Calculated properties

AlAs₂GaIn₆N₆ (space group #8); r2SCAN; lattice constant a: 11.77 Å; lattice constant b: 7.088 Å; lattice constant c: 8.524 Å; density: 6.281 g/cm³; mean distance to the nearest neighbour: 2.115 Å; β of the conventional cell: 130.7 °
FeIrRuSi (space group #216), gold on the ruthenium site (Au_Ru), 12.5% Au doping; PBEsol; lattice constant a: 5.895 Å; mean distance from the doped site to its 8 nearest neighbours: 2.609 Å; change in volume per atom: 1.098 %